Calculated properties

Q: What does r2SCAN+rVV10 give for Hg3USe2Cl6 (No. 12)?
A: The electron effective mass at 2° from the normal to the bc plane is 0.61 m_0, the electron mass 2° off the c-axis is 1.3 m_0 and the effective mass of electrons along the crystallographic b axis is 1.7 m_0.

Task: estimate the r2SCAN result for Cr2As (P4/nmm).
Answer: linear strain along a (%) per 1% increase in volume 0.38 and Δc/c (%) per 1% ΔV/V 0.24

Task: estimate the r2SCAN result for CaRhIrSn2 (P4/nmm).
Answer: interband contribution to ε2 at 3 eV 8.1 and interband contribution to ε2 at 5 eV 5.6

Task: estimate the r2SCAN+rVV10 result for BaMgBiF (P4/nmm).
Answer: per-axis rms displacement of Ba atoms from equilibrium at 298 K 0.107 Å, per-axis rms displacement of Mg atoms from equilibrium at 298 K 0.113 Å, per-axis rms displacement of Bi atoms from equilibrium at 298 K 0.102 Å and per-axis rms displacement of F atoms from equilibrium at 298 K 0.120 Å

Task: estimate the r2SCAN result for La2Y3Pd2 (No. 12).
Answer: C44 25.4 GPa, C55 18.2 GPa, C66 19.9 GPa, C15 1.9 GPa, C25 0.0 GPa and C35 -3.8 GPa

Task: estimate the r2SCAN result for Zr3Al2 (No. 136).
Answer: ωp 2.7 eV, r.m.s. band velocity at the Fermi level 0.22 ×10⁶ m/s, total DOS at the Fermi level (both spins) 1.19 per eV per atom, electron-phonon coupling strength 0.98, electron-phonon coupling parameter for transport 0.92 and phonon energy at which the cumulative transport electron-phonon coupling reaches half its total 13 meV

Q: What does r2SCAN+rVV10 give for Bi3In3Se8 (R-3m) (remark: without LO-TO splitting)?
A: The ω_max(Γ) is 189 1/cm.

Q: What does LDA (VWN) give for TaNbNi6 (Cmmm)?
A: The DOS near EF (about ±0.4 eV) is 0.483 states/eV per atom.

Task: estimate the r2SCAN result for In7N3Sb4 (R3) (at 6 GPa).
Answer: lowest optical-branch frequency at the BZ center (negative for an imaginary mode) 40.94 1/cm

Task: estimate the r2SCAN shifted to the HSE06 gap result for LaAgOS (No. 129).
Answer: computed optical absorption onset relative to Eg 0.05 eV, direct-transition absorption onset at α = 10 × 10⁴ cm⁻¹ 3.77 eV, direct absorption coefficient at 589 nm 0.00 per μm and ideal solar cell efficiency for a 0.5 μm thick absorber with direct absorption only 13.2 %

Q: What does r2SCAN+U give for Sr2Cu2CoO7 (P1)?
A: The Fermi-level DOS projected onto Sr 4d orbitals (per eV per Sr atom) is 0.030, the Fermi-level DOS projected onto Cu 3d orbitals (per eV per Cu atom) is 0.25, the Fermi-level DOS projected onto Co 3d orbitals (per eV per Co atom) is 0.22 and the Fermi-level DOS projected onto O 2p orbitals (per eV per O atom) is 0.36.

Q: What does PBEsol give for MgWRh2 (No. 123) ((100) biaxial strain, ε = +1.5%)?
A: The lowest optical-branch frequency at the BZ center (negative for an imaginary mode) is 131.0 1/cm.